| Crystal | Symmetry | System | Theory | Result | experimental value |
|---|---|---|---|---|---|
| F6Na3Rh | P2_1/c | - | DFT (r2SCAN) | E above hull 0.0 meV atom⁻¹; cohesive energy per atom 3.98 eV/atom; mass density 3.80 g cm⁻³ | - |
| ordered Mg0.25Hg0.25Cd0.5S | I-42m | point defect La_Hg | DD-RSH-CAM | ε(+/0) − Ev 2.77 eV; donor ionization energy (+/0) 0.03 eV | - |
| LiP3Si3 | Pbam | - | DFT (r2SCAN) | electronic contribution to the dielectric constant from r2SCAN 9.19 | - |
| InO7SbY2 | Imma | - | DFT (r2SCAN) | theoretical lowest direct energy gap with spin–orbit effects 3.09 eV | InO7SbY2 (pyrochlore, Fd-3m): optical gap 2.62 eV |